At the r2SCAN level, BaMg2In2 (P4/nmm) shows a plasma energy of 4.45 eV, an RMS Fermi velocity of 6.41 ×10⁵ m/s, a ρλ of 16.7 ×10⁻¹⁶ Ω m², a lowest plasma frequency ω_p of 3.77 eV, a maximum plasma frequency of 4.75 eV and a ρ_0λ along the best axis of 14.8 ×10⁻¹⁶ Ω m².

According to r2SCAN, Lu2AlSi2 (Immm) has a plasma energy of 4.47 eV, an RMS Fermi velocity of 5.68 ×10⁵ m/s, a ρλ of 15.3 ×10⁻¹⁶ Ω m², a lowest plasma frequency ω_p of 3.35 eV, a maximum plasma frequency of 5.64 eV and a ρ_0λ along the best axis of 10.1 ×10⁻¹⁶ Ω m².